{"compound": "BaPt4Mg", "space_group": "F-43m", "method": "PBEsol", "average volume per atom [Å^3/atom]": 19}
{"compound": "Hf6C5O", "space_group": "C2/m", "method": "r2SCAN", "average volume per atom [Å^3/atom]": 12}